Calculated properties

Formula; Symmetry; Case; Method; Remark; Result; measured
Ru5Mo; Cmmm, No. 65; -; vdW-DF2; -; volume per atom 15.2 Å3/atom; -
BaSO4; Pnma, No. 62; -; r2SCAN; -; enthalpy of formation -2.41 eV/atom; formation enthalpy = -1465 kJ/mol (298.15 K)
Ru2TiSc; P4/mmm, No. 123; -; r2SCAN; -; "mean Bader charge on scandium atoms 1.48 e; mean Bader charge on titanium atoms 1.39 e; mean Bader charge on ruthenium atoms -1.44 e"; -
CuPd3Ca4; Pmm2, No. 25; -; r2SCAN; -; "shear modulus 22.5 GPa; modulus of elasticity in tension 58.6 GPa; Poisson ratio 0.30; mass per unit volume 4.83 g cm⁻³; bulk modulus (K) 49.2 GPa; universal anisotropy index A^U 0.47"; -
S in place of Si at the interface of WSi2(110) on Si(001); -; 1.12×10¹⁴ per cm²; HSE06; "an idealized interface; the same calculation in r2SCAN failed its lab check"; Schottky barrier height change for electrons relative to the clean interface 0.18 eV; -
TcNa3N3; P21/c, No. 14; -; r2SCAN; -; "effective mass of holes normal to the (100) plane 2.8 m0; hole effective mass along the c axis 4.2 m0; hole effective mass along the b axis 12 m0"; -
NpPbKCl6; P-31c, No. 163; -; r2SCAN+rVV10; -; "ΔE_hull 83 meV per atom; atomization energy per atom 3.93 eV/atom; mass per unit volume 3.92 g cm⁻³; ΔH_f (incl. SOC) -1.995 eV/atom"; -
In15Co2Eu3; P4/mbm, No. 127; -; r2SCAN; -; enthalpy of formation -0.30 eV/atom; -
LiAlSi2O6; C2/c; Si vacancy; HSE06; further charges may be stable; "transition level ε(0/-1) measured from the VBM 2.33 eV; transition level ε(0/-1) measured down from the CBM 5.21 eV; transition level ε(-1/-2) measured from the VBM 2.92 eV; transition level ε(-1/-2) measured down from the CBM 4.62 eV; transition level ε(-2/-4) measured from the VBM 3.11 eV; transition level ε(-2/-4) measured down from the CBM 4.43 eV"; -
AlV2C MAX phase; P63/mmc, No. 194; spin-orbit: if heavy; r2SCAN; -; "lowest principal value of ρ_e-ph at room temperature from r2SCAN with any correction for spin-orbit interaction 13.79 uOhm cm; resistivity along the most resistive direction divided by that along the least resistive (r²SCAN, any spin-orbit correction included) 4.44; Ziman resistivity ρ_e-ph at T = 77 K (r²SCAN plus SOC correction, if any) 1.08 uOhm cm; r2SCAN phonon-limited temperature coefficient of resistivity α at room temperature with any correction for spin-orbit coupling 0.458 % per K; Drude relaxation time at room temperature (r2SCAN, with any spin-orbit correction) 15.6 fs; plasma energy ħω_p calculated with r2SCAN, including any SOC shift 4.11 eV"; -
Ti2ZrS4Se2; P3m1; +1% biaxial strain in the (0001) plane, other dimensions held; r2SCAN+D3(BJ); -; lowest zone-center optical phonon frequency (negative if imaginary) 24.82 1/cm; -
SnRu5Y2Si2; P4/mbm, No. 127; -; r2SCAN; -; DOS at E_F with SOC 0.30 per eV per atom; -
Nb4GaTe4Se4; F-43m, No. 216; -; r2SCAN+rVV10; -; "spin splitting between the valence band edges 0.17 eV; spin splitting between the conduction band edges 0.06 eV"; -
C6H4Cl2CuN2; P21/c, No. 14; -; HSE06; -; computed E_g (direct) 3.10 eV; -
Ba4S; Pm-3m, No. 221; -; r2SCAN+rVV10; -; "5p-projected electron count per Ba site in the occupied bands 6.0; barium 5p band centre (filled states only, Fermi level at zero) -14.54 eV; 3p-projected electron count per S site in the occupied bands 5.5; sulfur 3p band centre (filled states only, Fermi level at zero) -3.62 eV"; -
YNi2Ge2; I4/mmm; -; r2SCAN; -; "nearest-neighbour Ni–Ge distance 2.34 Å; nearest-neighbour Y–Ge distance 3.13 Å"; -